DFT results

At the PET-OMat-S (machine-learned potential) level, AuPdAl4 (Cccm) shows a cell volume (Z = 4) of 408.6 Å³. At the r2SCAN+rVV10 level, Ba2(O2)F2 (C2/m) shows a volume of the conventional unit cell (Z = 2) of 212.8 Å³. At the r2SCAN meta-GGA level, Mo2WN3 (Cmc2_1) shows a unit cell volume of 239.8 Å³ and a number of atoms in the cell of 24. According to PBE+D3(BJ), TiSn2Se6 (C2/m) has a volume of the unit cell (Z = 2) of 432.0 Å³ and a volume per atom of 24.00 Å³. According to HSE06 hybrid DFT, ScIn2S4Br (C2/m) has a unit cell volume (16 atoms) of 369.1 Å³. At the DFT (PBEsol) level, TaNi3Si5 (Imm2) shows a cell volume V of 248.2 Å³, a number of atoms in the cell of 18 and a volume per atom of 13.79 Å³. According to DFT (PBEsol), WRuCuAl5 (P4/mmm) has a cell volume V (Z = 1) of 112.1 Å³ and a volume per atom of 14.02 Å³. According to r2SCAN+U, Rb2Cu3NiF12 (R-3m) has a cell volume V (hexagonal axes) of 776.0 Å³, a number of formula units Z of 3 and a volume per atom of 14.37 Å³. According to r2SCAN+rVV10, Ca2BiF (P2_1/c) has a unit-cell volume of 413.9 Å³ and a number of atoms in the cell of 16. According to HSE06 hybrid DFT, Mg2ScWSO5 (P1) has a unit cell volume (Z = 1) of 122.9 Å³. At the r2SCAN meta-GGA level, FeNiSi2 (P2_1) shows a unit cell volume (Z = 2) of 86.08 Å³ and a volume per atom of 10.76 Å³. At the r2SCAN+U level, Ce4CI2Br3 (C2/m) shows a unit-cell volume (Z = 2) of 639.0 Å³. According to DFT-LDA, MoNiSi (F-43m) has a volume of the unit cell (12 atoms) of 166.7 Å³. At the r2SCAN+D3(BJ)-ATM level, SrScAgSSe2 (Cmcm) shows a volume of the unit cell of 544.6 Å³ and a number of atoms in the cell of 24. At the MACE-MPA-0 (machine-learned potential) level, WPtPd (Imm2) shows a conventional cell volume of 91.93 Å³ and a number of atoms in the cell of 6. According to AM05, NbW2CoAl2 (Pmma) has a cell volume V (12 atoms) of 173.8 Å³.